Computed values

We ran DFT-r2SCAN on Al2Ga2MgSr [P-3m1] and found that its CIELAB lightness L* is 82, its CIELAB a* is 0.00, its CIELAB b* (+ yellow, − blue) is -3 and its C*ab is 3.
We ran DFT-r2SCAN on a pair made of nitrogen on the oxygen site and yttrium on the hafnium site in monoclinic HfO2 [P21/c] (remark: the host may rearrange around N_O–Y_Hf(+5); N_O–Y_Hf(+5) may not be converged) and found that its (5+/4+) CTL above the VBM is -0.50 eV.